DFT results

| Compound | Symmetry | Case | Theory | Remark | Result | experimental value |
|---|---|---|---|---|---|---|
| epitaxial BaxSr1−xO (x = 0.75)/Si(001) interface, with 4 added O atoms | - | - | r2SCAN with HSE06 band edges | this method failed its lab check | hole barrier 0.80 eV; photoemission threshold 2.62 eV | - |
| chalcopyrite ZnSiP2 | I-42d | -0.8% biaxial strain in the (110) plane | N12 | - | hole mass (harmonic mean over directions) 0.307 m_e; energy relative to the unstrained cell 1.688 meV/atom; mean in-plane stress, positive in tension -1.679 GPa | unstrained ZnSiP2 (I-42d): hole mass 0.4 m_e |
| AlAs3Bi3In5 | P3m1 | -1% uniaxial strain parallel to [11-20] | GGA-PBEsol | - | lowest optical phonon at the zone centre (negative if imaginary) 17.53 cm⁻¹ | - |
| CoMn2N4Ru | P1 | - | r²SCAN | - | elastic constant (C45) 0.3 GPa; elastic constant (C46) 11.3 GPa; elastic constant (C56) -0.5 GPa | - |
| ordered Cs2Cd0.5Hg0.5Br | Amm2 | - | AM05 | doubtful: it includes the strain energy of another functional's geometry | energy of mixing from Cs2HgBr and Cs2CdBr in the Cmcm structure -1.681 meV/atom | - |
| Ag2BeS4Sn | I-42m | - | r2SCAN shifted to the HSE06 gap | - | refractive index at long wavelengths 2.50; electronic permittivity 6.26; refractive index at 589 nm 2.66; birefringence at long wavelengths 0.059; birefringence at 589 nm 0.207; onset of direct absorption at 1 per μm 1.48 eV | - |
| AgCaLaPt | Amm2 | - | r²SCAN | - | electrons per atom (filled shells, Ag 4d) 9.8; band centre from the Fermi level (filled shells, Ag 4d) -5.36 eV | - |
| Co3Fe3Ga6Zr | P-1 | - | r²SCAN | - | electrons per atom (filled shells, Zr 4d) 3.2; band centre from the Fermi level (filled shells, Zr 4d) -2.48 eV; electrons per atom (filled shells, Fe 3d) 6.7; band centre from the Fermi level (filled shells, Fe 3d) -2.82 eV; electrons per atom (filled shells, Co 3d) 7.8; band centre from the Fermi level (filled shells, Co 3d) -2.67 eV | - |